At the TASK level, the manganese aluminum silicide MnAlSi in P4/nmm shows an electronic density of states near the Fermi level (within about 0.2 eV) of 0.327 states/eV per atom, a degree of spin polarisation around E_F of 30.58 % and a maximum atom-resolved spin moment of 2.542 Bohr magnetons.

According to DFT (r2SCAN), NbRuNiAl in I-4m2 has an electronic density of states near the Fermi level (within about 0.2 eV) of 0.605 states/eV per atom and a mean carrier speed at the Fermi energy of 2.483 10⁵ m/s.

According to rVV10, Zr₂CAs in R3m (cell parameters taken from Ti₂CAs) has an electronic density of states near the Fermi level (within about 0.2 eV) of 0.572 states/eV per atom and a mean carrier speed at the Fermi energy of 4.270 10⁵ m/s.

At the HSEsol level, the Hf-Mn-Au compound HfMnAu₆ in C2/m shows an electronic density of states near the Fermi level (within about 0.2 eV) of 0.260 states/eV per atom, a degree of spin polarisation around E_F of 3.96 % and a maximum atom-resolved spin moment of 4.574 Bohr magnetons.

At the vdW-DF3-opt1 level, the Zr-Co-Ni compound Zr₂CoNi in Amm2 (-1% [001] uniaxial strain) shows an electronic density of states near the Fermi level (within about 0.2 eV) of 0.852 states/eV per atom and a mean carrier speed at the Fermi energy of 3.045 10⁵ m/s.

According to DFT (LDA), the yttrium iron boride YFeB in P4/nmm (under 8 GPa pressure) has an electronic density of states near the Fermi level (within about 0.2 eV) of 0.946 states/eV per atom and a maximum atom-resolved spin moment of 0.000 Bohr magnetons.

According to BLYP, the lanthanum osmium mercury carbide LaOs₂Hg₂C in P4/mmm (cell parameters taken from LaOs₂Zn₂C) has an electronic density of states near the Fermi level (within about 0.2 eV) of 0.477 states/eV per atom.

At the DFT (r2SCAN) level, BSi₂Bi in I4̄2d shows an electronic density of states near the Fermi level (within about 0.2 eV) of 0.121 states/eV per atom.

According to vdW-DF3-opt1, Ti4PdAg3 in P4/mmm has an electronic density of states near the Fermi level (within about 0.2 eV) of 1.200 states/eV per atom.

According to AM05, the lead zinc sulfide PbZn₄S₅ in I4/mmm has an electronic density of states near the Fermi level (within about 0.2 eV) of 0.104 states/eV per atom.

According to DFT (r2SCAN), ordered Sr₀.₅Ca₀.₅Cu in Fm3̄m has an electronic density of states near the Fermi level (within about 0.2 eV) of 0.735 states/eV per atom, a mean carrier speed at the Fermi energy of 5.764 10⁵ m/s, an isotropically averaged Drude plasma energy of 5.651 eV and a directionally averaged resistivity–mean free path product of 10.28 10⁻¹⁶ Ω m².

According to SCAN, titanium(II) telluride (TiTe) in P6̄m2 has an electronic density of states near the Fermi level (within about 0.2 eV) of 0.282 states/eV per atom and a mean carrier speed at the Fermi energy of 2.100 10⁵ m/s.